Computed values

formula, symmetry, functional, result
Ca₂Au₃Ge (calcium gold germanide), #25, r2SCAN meta-GGA, distance between the nearest gold and germanium atoms 2.53 Å; first-neighbor distance r(Au–Au) 2.76 Å; distance between the nearest calcium and gold atoms 3.12 Å
Hf-Zn-Ga-Al compound Hf₄ZnGa₁₀Al, #99, r2SCAN meta-GGA, distance between the nearest hafnium and gallium atoms 2.78 Å; first-neighbor distance r(Ga–Ga) 2.79 Å; distance between the nearest hafnium and aluminum atoms 2.79 Å; distance between the nearest hafnium and zinc atoms 2.79 Å
MoGaGe (molybdenum gallium germanide), #43, r2SCAN meta-GGA, distance between the nearest gallium and germanium atoms 2.59 Å; distance between the nearest molybdenum and gallium atoms 2.61 Å
Ba₂Ca₂BiSbSe, #107, r²SCAN+rVV10, distance between the nearest calcium and selenium atoms 2.68 Å; distance between the nearest barium and selenium atoms 3.20 Å; distance between the nearest calcium and antimony atoms 3.49 Å; distance between the nearest calcium and bismuth atoms 3.56 Å
Mg3Zr, P4/nmm, r2SCAN meta-GGA, first-neighbor distance r(Mg–Mg) 3.09 Å; first-neighbor distance r(Zr–Zr) 3.09 Å
Sr-Rh-Pt-Sn compound Sr₂Rh₃PtSn₄, #115, r2SCAN meta-GGA, distance between the nearest rhodium and tin atoms 2.62 Å; distance between the nearest platinum and tin atoms 2.66 Å; distance between the nearest strontium and rhodium atoms 3.46 Å
Ba2(C3O3N3)(OCN), P-1, r2SCAN meta-GGA, distance between the nearest carbon and nitrogen atoms 1.18 Å; distance between the nearest carbon and oxygen atoms 1.22 Å; distance between the nearest barium and oxygen atoms 2.70 Å
Cs₂Co(SO₄)₂·6H₂O, #14, r²SCAN+U, distance between the nearest hydrogen and oxygen atoms 0.98 Å; distance between the nearest sulfur and oxygen atoms 1.48 Å; distance between the nearest cobalt and oxygen atoms 2.08 Å; distance between the nearest cesium and oxygen atoms 3.05 Å